Compound; Space group; Functional; Resistivity times mean free path [10⁻¹⁶ Ω m²]; Resistivity times mean free path, along the best axis [10⁻¹⁶ Ω m²]; Resistivity times mean free path, along the worst axis [10⁻¹⁶ Ω m²]; Spin polarisation of the current, negative for the minority spin [%]
Ir4NdCsSi4; P4/mmm; r2SCAN meta-GGA; 25.7; 18.3; 125.7; 0.00